DFT results

MgHgS2 [Pmc21]; vdW-DF; electron effective mass: 0.18 m_0
Ca6AgIn3 [P21/m]; r²SCAN; heat of formation: -0.43 eV per atom
Sr₃P₁₄ [P2₁/c, No. 14], (0 1 0) slab, a half layer of SrP₂ termination above P; r²SCAN; E_surf: 0.42 J/m2
MnCrTi(PO₄)₃ [R3c, No. 161]; r2SCAN+U; manganese 3d occupation number per atom: 5.1; barycentre of the filled part of the Mn 3d band referenced to the valence band edge E_v: -2.32 eV; chromium 3d occupation number per atom: 4.0; barycentre of the filled part of the Cr 3d band referenced to the valence band edge E_v: -2.30 eV; titanium 3d occupation number per atom: 1.9; barycentre of the filled part of the Ti 3d band referenced to the valence band edge E_v: -4.84 eV
BaInGaF₆ [P3m1, No. 156], silicon dopant on a gallium site (SiGa); DD-RSH-CAM; transition level ε(+1/−1) measured from the VBM: 4.98 eV; transition level ε(+1/−1) measured down from the CBM: 1.37 eV
La₃IrNi₂Sn₃ [P31m, No. 157], neutral missing tin atom (VSn), 27-atom cell; r²SCAN; electronic density of states near the Fermi level (within about 0.4 eV): 0.538 states/eV per atom
Cu₃AuSn₆ [R3̄m, No. 166], on the lattice of Pd3AuSn6; PBEsol; electronic density of states near the Fermi level (within about 0.2 eV): 0.443 states/eV per atom
cotunnite-type CaH2 [Pnma], Y on Ca's site, in the growth that favours it most; r2SCAN with HSE06 band edges; formation energy (charge +1, Fermi level at VBM): -2.66 eV; formation energy (charge 0, Fermi level at VBM): 1.13 eV
Cs₂PbCd₂S₄ [C2/m, No. 12]; r2SCAN+rVV10; E above hull: 8 meV per atom; atomisation energy per atom: 3.20 eV per atom; D_calc: 5.16 g cm⁻³; ΔH_f (incl. SOC): -0.988 eV per atom
ZnBeS₂ [Pmn2₁, No. 31], n-type carriers; r2SCAN + SOC; maximum PF/τ at room temperature: 6.4 ×10¹⁰ W/(m K² s); maximum PF/τ at 600 K: 21 ×10¹⁰ W/(m K² s); maximum PF/τ at 900 K: 42 ×10¹⁰ W/(m K² s)
Ba₂SrTeO₆ [R3̄, No. 148], (011̄2) slab, O termination above 2 Ba, from the bulk band edges; HSE06; surface electron affinity: -0.07 eV
La₃Au₂As₄ [C2/m, No. 12]; r2SCAN+rVV10; C11: 87.7 GPa; C12: 62.6 GPa; C13: 58.1 GPa; C33: 125 GPa
Sc₂Ni₂Sn [P4/mbm, No. 127]; r²SCAN; a-axis resistivity at room temperature: 46 micro-ohm cm; c-axis resistivity at room temperature: 15 micro-ohm cm
MgHgTeSe [R3m, No. 160]; r2SCAN+rVV10; lattice thermal conductivity along the a axis at room temperature from the Boltzmann transport equation with r2SCAN: 1.93 W m-1 K-1; BTE-calculated b-direction phonon thermal conductivity κ_ph at room temperature in r2SCAN: 1.93 W m-1 K-1; c-axis κ_lat at room temperature from first-principles Boltzmann transport (r²SCAN): 0.91 W m-1 K-1; phonon mean free path at which the normalized cumulative κ_L reaches 0.5 (BTE with r2SCAN, T = 300 K): 10.9 nm; average lattice thermal conductivity κ_L at room temperature without isotope scattering (Boltzmann transport equation, r2SCAN): 1.62 W m-1 K-1; four-phonon scattering fraction for heat-carrying modes at room temperature from the Boltzmann transport equation with r2SCAN: 35.8 %
YHfIr₂ [P4/mmm, No. 123], titanium dopant on a hafnium site (TiHf), 1 in 8; GAM; electronic density of states near the Fermi level (within about 0.4 eV): 0.647 states/eV per atom
MnPd₆Ge [P4/mmm, No. 123]; r²SCAN; bulk modulus: 168 GPa
Rb₂SnSi₃O₉ [P6₃/m, No. 176]; r²SCAN; first-neighbor distance r(Si–O): 1.60 Å; first-neighbor distance r(Sn–O): 2.04 Å; first-neighbor distance r(Rb–O): 2.92 Å
ScInTe₃ [Cmc2₁, No. 36], n-type carriers; r2SCAN + SOC (remark: The undoped crystal's own electrons and holes change the coefficient by 10 μV/K or more up to 10¹⁸ per cm³ at 600 K and up to 10¹⁹ at 900 K, and the second set's often at heavier doping and lower temperature too. Those values hang on the gap, and on giving electrons and holes the same relaxation time. r2SCAN usually makes a gap too narrow. HSE06 gives these bands a gap of 0.86 eV); maximum PF/τ at room temperature: 13 ×10¹⁰ W/(m K² s); maximum PF/τ at 600 K: 26 ×10¹⁰ W/(m K² s); maximum PF/τ at 900 K: 37 ×10¹⁰ W/(m K² s)
TiNbGa₂ [Amm2, No. 38]; r²SCAN; real part ε_1 of the complex permittivity for 633 nm light: 2.8; imaginary part of the relative permittivity at 633 nm: 19
AlAgF₆ [R3̄, No. 148], -1% uniaxial strain along [0001]; r²SCAN (remark: doubtful); strain energy per atom: 0.359 meV per atom
WSTe, 2D sheet, two layers, parallel, S over W; r2SCAN+D3(BJ); binding energy per unit area between the two layers: 0.455 J/m2
MnCr₂Se₄ [C2/m, No. 12], at 600 K; r²SCAN; size of cubic forces relative to harmonic forces in per cent for classical thermal motion: 25; 4ph percentage of the scattering rate of heat-carrying modes: 13; coherences' conductivity κ_C as a percentage of total lattice thermal conductivity: 10
RbLiZnF₆ [P312, No. 149], +1.5% uniaxial strain along [0001], other dimensions held; r²SCAN; strain energy per atom: 0.517 meV per atom; uniaxial stress σ (positive in tension): 0.638 GPa
Y2Al [Pnma], (101) surface, ending in Y over Al and 2 Y; r²SCAN; WF: 3.33 eV